Calculated properties

- C14H18Cu2N2O14 (P-1, no. 2): HSE06 calculated least direct gap 3.73 eV
- Rb3Pb2Br5Cl2 (I4/mmm): r2SCAN+rVV10 calculated least direct gap 2.35 eV, calculated band gap with spin-orbit coupling 1.38 eV
- C8H21Cl2NOPdS2 (P-1, no. 2): r2SCAN+rVV10 calculated least direct gap 2.89 eV
- Hf2ON2 (Cmc2_1, no. 36): HSE06 calculated least direct gap 4.56 eV, density 6.62 g/cm³, energy above competing phases 232 meV/atom
- SrAg0.25Cu0.75As (P63/mmc), random alloy: HSE06 calculated least direct gap 0.83 eV, calculated gap bowing -0.34 eV
- RuSbTe (P2_1, no. 4): r2SCAN calculated least direct gap 1.01 eV, calculated band gap with spin-orbit coupling 0.90 eV [expt.: RuSbTe (P21/c): band gap 0.5 eV]
- NaAgSnBr4 (Imma, no. 74): HSE06 calculated least direct gap 3.24 eV, calculated band gap with spin-orbit coupling 3.03 eV, calculated least direct gap with spin-orbit coupling 3.18 eV
- Ruddlesden–Popper Cs3Pb2Br7: HSE06 calculated least direct gap 2.59 eV, calculated band gap with spin-orbit coupling 1.59 eV, calculated least direct gap with spin-orbit coupling 1.59 eV
- C16H11AgN4O3 (P-1): HSE06 calculated least direct gap 2.41 eV, calculated band gap with spin-orbit coupling 2.40 eV
- InGeO3 (C2/c): r2SCAN calculated least direct gap 2.19 eV
- CsTl2U3S8 (Cm): HSE06 calculated least direct gap 1.56 eV
- GdYFe2O6 (Pmc21): HSE06 calculated least direct gap 3.63 eV, calculated band gap with spin-orbit coupling 3.63 eV
- ScSbO4 (Cmmm, no. 65): HSE06 calculated least direct gap 3.50 eV
- La2WO6 (Pmn2_1, no. 31): HSE06 calculated least direct gap 4.36 eV
- RbNa2CrO4 (I-42m): r2SCAN+U calculated least direct gap 0.77 eV, calculated band gap with spin-orbit coupling 0.65 eV
- SrMgV(PO4)2 (P-1, no. 2): HSE06 calculated least direct gap 3.78 eV